Task: estimate the r2SCAN result for the (010) surface of Pt6Ni5Si [Cmmm] (17.3 Å film).
Answer: maximum atom-resolved spin moment 1.090 Bohr magnetons

Task: estimate the r2SCAN result for CeThPt6 [P4/mmm].
Answer: ΔHf -1.08 eV atom⁻¹